First-principles data

crystal	symmetry	case	method	frequency below which heat is carried in 100 nm grains (50%) [cm-1]	frequency below which heat is carried in 100 nm grains (90%) [cm-1]
CsCl-type RuSi	Pm-3m	at 300 K	r²SCAN	169	253
Cd2 Se1 Te2 Zn1	#36	at 300 K	r2SCAN+rVV10	35	95